## tetragonal CuInO$_{2}$ (P4mm, no. 99)
DFT-PBE results
conventional cell volume (Z = 1): 53.18 Å³
volume per atom: 13.30 Å³

## triclinic Bi$_{3}$Ta$_{12}$WO$_{36}$ (P1, no. 1)
DFT (r2SCAN) results
volume of the conventional unit cell (52 atoms): 668.7 Å³